AlAuSe2 (P42/m); r2SCAN+rVV10; hole effective mass in the ab plane: 1.0 m₀; hole effective mass along the c axis: 0.43 m₀